- tetragonal RuAsO4 (space group I41md, #109), temperature: 300 K: r²SCAN κ_L along a in a single 100 nm grain 7.5 W/mK, lattice thermal conductivity κ_L of an individual 100 nm crystallite along the b axis 7.5 W/mK, κ_L along c in a single 100 nm grain 11 W/mK
- orthorhombic AgGaTeSe (space group I212121, #24), negative charge carriers (e⁻): HSE06 with spin–orbit coupling thermopower at 900 K for a doping level of 1e+18 cm⁻³ -367 μV K⁻¹, thermopower at 900 K for a doping level of 1e+19 cm⁻³ -184 μV K⁻¹, thermopower at 900 K for a doping level of 1e+20 cm⁻³ -73 μV K⁻¹